First-principles data

Q: What does r2SCAN+rVV10 give for InAl$_{2}$BiSb$_{2}$ in I$\bar{4}$m2?
A: The highest Γ-point phonon frequency without LO–TO splitting is 322 cm^-1, the frequency of the most intense IR-active mode is 298 cm^-1, the strength of the most intense infrared absorption line normalised to the summed strength of all lines is 46 %, the band strength A of the most intense infrared absorption is 497 km/mol per formula unit and the volume-normalized sum of all IR mode intensities is 5.71 km/mol per Å³.

Task: estimate the r²SCAN result for Ti4TaN4 in I4/m.
Answer: highest Γ-point phonon frequency without LO–TO splitting 624 cm^-1, minimum optical vibrational frequency 165 cm^-1 and root mean square phonon frequency ω$_{rms}$ 413 cm^-1

Task: estimate the r²SCAN result for CdIrF6 in R-3.
Answer: highest Γ-point phonon frequency without LO–TO splitting 626 cm^-1, strength of the most intense infrared absorption line normalised to the summed strength of all lines 53 %, band strength A of the most intense infrared absorption 1015 km/mol per formula unit, volume-normalized sum of all IR mode intensities 17.30 km/mol per Å³ and frequency of the most intense IR-active mode 546 cm^-1